DFT results

1. CoV3Sb2(PO4)6 in P1: r2SCAN+U E_above_hull 62 meV/atom, calculated density 3.63 g/cm^3, formation energy E_f calculated with spin–orbit coupling (SOC) -2.279 eV per atom
2. KCeTe2 in R-3m, No. 166: r2SCAN+rVV10 E_above_hull 0.0 meV/atom, cohesive energy per atom 4.24 eV per atom, calculated density 4.78 g/cm^3, formation energy E_f calculated with spin–orbit coupling (SOC) -1.659 eV per atom